DFT results

orthorhombic Ru2CoAgAl6 (Amm2); HISS; cell volume (Z = 2): 270.6 Å³; volume per atom: 13.53 Å³
Chevrel-phase TlMo6Se8; r2SCAN meta-GGA; cell volume V (hexagonal axes): 1003 Å³; number of atoms in the cell: 45
hexagonal CdZnSSe (P-6m2); rev-vdW-DF2; volume of the conventional unit cell: 211.3 Å³; number of formula units Z: 2; volume per atom: 26.41 Å³
Cs3KRb2S6 (Imm2); SevenNet-l3i5 (machine-learned potential); cell volume: 986.6 Å³; number of formula units Z: 2
trigonal Mg2Cd4SeTe5 (P3m1); DFT (PBEsol); unit cell volume (12 atoms): 393.9 Å³
rhombohedral Mn2Ge2STe3 (R3m); HSE06 hybrid DFT (remark: not the ground state); conventional cell volume (hexagonal axes): 583.5 Å³; number of formula units Z: 3
tetragonal CsK2InBr4 (I4/mmm); r2SCAN meta-GGA; unit cell volume (16 atoms): 638.0 Å³; volume per atom: 39.88 Å³
tetragonal CeIr2B (I4_1/amd); r2SCAN meta-GGA; volume of the conventional unit cell (Z = 8): 512.3 Å³
orthorhombic Ga3AlB2N6 (Amm2); vdW-DF-cx; volume of the conventional unit cell (24 atoms): 289.4 Å³
orthorhombic Fe3OsO8 (Cmmm); r2SCAN+U; cell volume V: 253.4 Å³; number of atoms in the cell: 24
monoclinic Ba2GeSe2S2 (P2_1/m); DFT (PBEsol); volume of the unit cell (14 atoms): 394.0 Å³
monoclinic NiRhF4 (C2/m); r2SCAN+U; volume of the conventional unit cell (Z = 2): 147.6 Å³; volume per atom: 12.30 Å³
triclinic ZnHg7Se2Te4S2 (P1); DFT (PBEsol); unit cell volume: 473.9 Å³; number of formula units Z: 1
tetragonal LiIn3 (I4/mmm); HSE06 hybrid DFT; unit-cell volume (8 atoms): 186.7 Å³; volume per atom: 23.34 Å³
trigonal EuCd2Sb2 (P-3m1); DFT (PBEsol); cell volume (Z = 1): 142.1 Å³
Ca2SnSiTe6 (Pbam); r2SCAN meta-GGA; volume of the unit cell: 1402 Å³; number of formula units Z: 4; volume per atom: 35.04 Å³
CrTiS4 (P2/m); r2SCAN+rVV10; unit cell volume (Z = 1): 113.4 Å³
monoclinic LiSbO2 (C2/c); r2SCAN+D4; volume of the unit cell (Z = 4): 243.5 Å³
monoclinic niobium oxide dichloride (P2_1/c); r2SCAN+rVV10; unit cell volume (Z = 4): 321.8 Å³
monoclinic Rb2KTlBr4 (P2/m); MACE-MPA-0 (machine-learned potential); cell volume V: 323.5 Å³; number of formula units Z: 1; volume per atom: 40.43 Å³
InGa3N4 (P-43m); DFT (PBE); conventional cell volume: 102.1 Å³; number of atoms in the cell: 8
tetragonal Ti2NbWN2 (P4mm); PET-MAD-S 1.6 (machine-learned potential); volume of the unit cell (Z = 1): 73.96 Å³
cubic Sr5Rh6O18 (Im-3); r2SCAN meta-GGA; unit cell volume (58 atoms): 791.7 Å³; volume per atom: 13.65 Å³
rhombohedral Mn3RuGaSb5 (R3m); r2SCAN+rVV10; volume of the unit cell (hexagonal axes): 673.8 Å³; number of formula units Z: 3
trigonal Hg3Zn5S5Se3 (P3m1); Stillinger-Weber (force field); conventional cell volume: 363.8 Å³; number of atoms in the cell: 16; volume per atom: 22.74 Å³
cubic VAu3 (Pm-3m); r2SCAN meta-GGA; unit cell volume: 68.42 Å³; number of formula units Z: 1
tetragonal TiRh2Ni (P4/mmm); PET-OMat-S (machine-learned potential); cell volume V (4 atoms): 53.66 Å³
Ba5Mg (C2/m); r2SCAN+D3(BJ); unit cell volume (12 atoms): 673.3 Å³
monoclinic sodium orthotantalate (C2/m); HSE06 hybrid DFT; volume of the conventional unit cell: 785.3 Å³; number of atoms in the cell: 64; volume per atom: 12.27 Å³
orthorhombic NiCrTiS4 (Imma); r2SCAN meta-GGA; cell volume V (28 atoms): 479.4 Å³; volume per atom: 17.12 Å³
orthorhombic HfRhGe (Pnma); r2SCAN meta-GGA; volume of the unit cell: 196.1 Å³; number of atoms in the cell: 12
monoclinic Ag2InGaTe2Se2 (C2); r2SCAN+rVV10; cell volume: 461.8 Å³; number of formula units Z: 2; volume per atom: 28.86 Å³